First-principles data

Ti3Ge (space group No. 82), (110) surface plane by r2SCAN+rVV10 → work function φ 3.81 eV
Er4Pt9Al24 (space group No. 2), (010) surface plane, outermost layer 2 Al, subsurface Al, PtAl, Er, Al, Pt and 2 Al by DFT (r2SCAN) → work function φ 4.40 eV
ScRu2Al (space group No. 123), (001) surface plane, outermost layer 2 Ru, subsurface ScAl by DFT (r2SCAN) → work function φ 4.54 eV
La13Ga2 (space group No. 2), (1-21) surface plane by DFT (r2SCAN) → work function φ 3.07 eV
U2AsN2 (space group No. 164), (11-20) surface plane, 5.7 Å slab by optB86b-vdW+SOC → work function φ 3.30 eV
ZrFe3Ge2 (space group No. 194), (10-13) surface plane by DFT (r2SCAN) → work function φ 4.50 eV
MnGa4 (space group No. 229), (211) surface plane, outermost layer 2 Ga, subsurface MnGa2 by DFT (r2SCAN) → work function φ 4.29 eV
Sc4Ir7Ge6 (space group Im-3m), (211) surface by DFT (r2SCAN) → work function φ 4.25 eV
Y5Pt2Sb (space group No. 140), (110) surface plane, outermost layer a half layer of Y2Sb2, subsurface 2 Y by DFT (r2SCAN) → work function φ 3.11 eV
MnPdPt (space group No. 62), (100) surface plane by DFT (r2SCAN) → work function φ 4.52 eV
Y2PtSn (space group No. 11), (100) surface plane, outermost layer Y, subsurface Y and PtSn by DFT (r2SCAN) → work function φ 3.14 eV
TiW (space group No. 65), (011) surface plane by DFT (r2SCAN) → work function φ 3.60 eV